Calculated properties

At the vdW-DF-C09 level, Mo substituting for Ta in Y2TaNbO8 (Cm) (1 in 4) shows a total spin moment per cell of 1 μ_B and a largest local spin magnetic moment μ_spin of 0.679 μ_B.
At the DFT-r2SCAN level, Bi substituting for Zr in MgZrF6 (Fm-3m) (1 in 4) shows a total spin moment per cell of 1 μ_B and a largest local spin magnetic moment μ_spin of 0.199 μ_B.
At the DFT-r2SCAN level, a substitutional K impurity at the Ca site in titanite-type CaGe2O5 (C2/c, #15) (1 out of 4) shows a total spin moment per cell of 1 μ_B and a largest local spin magnetic moment μ_spin of 0.704 μ_B.
At the r²SCAN+rVV10 level, a neutral vacancy on the Mg sublattice (next to 4 S) in ordered Mg0.5Zn0.5S0.75Se0.25 (Pm, #6) (cell size N_atoms = 32) shows a total spin moment per cell of 1.926 μ_B and a largest local spin magnetic moment μ_spin of 0.279 μ_B.